Calculated properties

ordered Ga0.5Al0.5Sb (R3m, #160) by PBE -> unit-cell volume (hexagonal axes) 363.4 Å³, number of atoms in the cell 12
YSc2AlN4 (R-3m, #166) by r2SCAN+SOC -> unit-cell volume (hexagonal axes, Z = 3) 273.4 Å³, volume per atom 11.39 Å³
Hg3In3As2PSe3 (Cm, #8) by LDA -> unit-cell volume 649.1 Å³, number of formula units Z 2, volume per atom 27.04 Å³
RhAlCu2 (Pmm2, #25) by WC -> unit-cell volume (8 atoms) 102.1 Å³
TaMo4 (R-3m) by HSE06 -> unit-cell volume (hexagonal axes, Z = 3) 237.6 Å³
TaWMo2N4 (Amm2, #38) by PET-OMat-S (machine-learned potential) -> unit-cell volume 166.7 Å³, number of atoms in the cell 16
Ag13Te (P3, #143) by r2SCAN+rVV10 -> unit-cell volume 521.6 Å³, number of formula units Z 2
Ta2CrFe (P4/mmm, #123) by r2SCAN -> unit-cell volume 57.80 Å³, number of atoms in the cell 4